DFT results

Formula & Symmetry & Method & Result \\
\hline
beta-Ga2O3 & C2/m, no. 12 & r2SCAN & specific heat at 300 K 0.492 J/(g K) \\
LiN3 & R-3m & r2SCAN & volume 10.8 Å³ per atom \\
Ca3Ni2Sn4 & C2/m, no. 12 & r2SCAN & elastic constant (C44) 31.5 GPa; elastic constant (C55) 20.4 GPa; elastic constant (C66) 32.6 GPa; elastic constant (C15) -2.0 GPa; elastic constant (C25) 3.2 GPa; elastic constant (C35) -2.8 GPa \\
Ca3AsP & P21/c, no. 14 & r2SCAN+rVV10 & isochoric specific heat at 298 K 0.517 J/(g K) \\